Computed values

Within DFT (r2SCAN), Zr4BN2 (Cmcm) is found to have a phonon-limited resistivity at room temperature along the most conductive direction (r2SCAN, with any spin-orbit correction) of 37.46 uOhm cm.

Within r²SCAN+rVV10, RaCmCl5 (C2/c) is found to have a principal component of the electric field gradient at the radium site of 8.21 ×10²¹ V/m² and a η_Q(Ra) of 0.61.